We ran DFT-PBE on CdHg₂Te₃ in P3m1 and found that its cell volume (6 atoms) is 218.8 Å³.

When Ag₁₆Hg₈Sn₇WSe₈S₂₄ in Cm is calculated with r2SCAN+rVV10, the cell volume (Z = 2) is 3188 Å³ and the volume per atom is 24.91 Å³.

We ran PET-MAD-S 1.6+D3(BJ) (machine-learned potential) on Sb₄SSe₂Te₃ in Cm and found that its cell volume is 591.7 Å³, its number of atoms in the cell is 20 and its volume per atom is 29.59 Å³.

When Ni₃AgCuIn in P6̄m2 is calculated with PET-OMat-S (machine-learned potential), the cell volume is 83.15 Å³, the number of atoms in the cell is 6 and the volume per atom is 13.86 Å³.

We ran r2SCAN+U on Fe₅O₄F₄ in R3m and found that its cell volume (hexagonal axes, Z = 3) is 471.9 Å³.

When wurtzite CdSe is calculated with DFT-PBEsol, the cell volume (4 atoms) is 112.9 Å³.

When Cr₂(OH)₃Cl₃ in Fdd2 is calculated with r2SCAN+U, the cell volume is 1233 Å³ and the number of atoms in the cell is 88.

When orthorhombic tridymite (SiO2) in C2221 is calculated with DFT-PBEsol, the cell volume is 369.1 Å³ and the number of atoms in the cell is 24.